DFT results

Within r2SCAN, ordered Cs0.5Rb0.5TlF2 (space group P2/m) is found to have a r2SCAN gap without the coupling of 3.72 eV. Within r2SCAN, K2Tl2P2S6 (space group C2/m) is found to have a r2SCAN gap without the coupling of 2.71 eV.